Computed values

- ordered PtGe$_{0.5}$Si$_{0.5}$ (Pmc2$_{1}$, No. 26): PBE heat of formation -0.55 eV per atom
- lithium beryllium silicate (Li$_{2}$BeSiO$_{4}$) (I$\bar{4}$, No. 82): r2SCANh calculated direct gap E$_{g}$^dir 8.38 eV, density 2.74 g/cm^3; vs experiment: Li2BeSiO4 (liberite, Pc): density = 2.69 g/cm³ (measured specific gravity)
- sodium orthogermanate (Na$_{4}$GeO$_{4}$) (P$\bar{1}$, No. 2): r2SCAN (remark: without LO-TO splitting) maximum zone-center phonon frequency (no LO-TO splitting) 755 cm⁻¹
- AlB2-type TiB2 (P6/mmm), at 4.5 GPa: r2SCAN ab-plane electron-phonon resistivity at 300 K 6.006 micro-ohm cm, ρ$_{ph}$(300 K) along c 7.577 micro-ohm cm, e-ph coupling constant 0.125, electron MFP at 300 K 39.71 nm; vs experiment: TiB2 (C32 hexagonal, P6/mmm) at ambient pressure: resistivity = 9 μΩ cm; TiB2 (P6/mmm) at ambient pressure: resistivity = 6.5 μΩ cm (single crystal, along c, 293 K)
- cubic barium chloride (Fm$\bar{3}$m, No. 225): revPBE+D3 calculated E$_{g}$ 5.88 eV
- L21 Au$_{2}$InLu, neutral Lu monovacancy (V$_\text{Lu}$), 32-atom cell, from the pure elements: PET-MAD-S 1.6 (machine-learned potential) formation enthalpy 2.74 eV
- RbPdAuCl4 (Imma): r2SCAN calculated direct gap E$_{g}$^dir 0.38 eV
- Al$_{2}$GaPd$_{2}$ (P$\bar{3}$m1, No. 164), wavelength: 633, thickness: 10: PBEsol, from the optical spectrum plasma frequency of the Drude term 5.91 eV
- TiCuP (P4/nmm): r2SCAN V/N 13.1 Å^3/atom
- vanadyl dichloride (VOCl$_{2}$) (Imm2, No. 44), double counting: following, kelvin: 600: PBEsol+DMFT at 600 K magnetic-ion contribution to the states at the poorer edge of that gap 78 %
- RhSi (P21/c), (001) surface, 5.1 Å film: PBE γ$_{surf}$ 1.39 J m-2
- CsAg (Pm-3m): PBE V/N 46.5 Å^3/atom
- ordered Cs$_{0.75}$K$_{0.25}$F (Pm$\bar{3}$m, No. 221): PBE (remark: doubtful: the cell and its end members may not have kept one structure) mixing enthalpy with respect to Fm$\bar{3}$m CsF and Fm$\bar{3}$m KF 31.86 meV atom⁻¹
- Y2O3 (R-3c): PBEsol magnetization M 0.00 μB/atom
- LiGaCl4 (P21/c): r2SCAN+rVV10 magnetization M 0.00 μB/atom
- FeSbTa (F$\bar{4}$3m, No. 216), on the lattice of VFeSb: LDA lowest ω$_{opt}$(Γ) (< 0 if imaginary) 219.1 cm⁻¹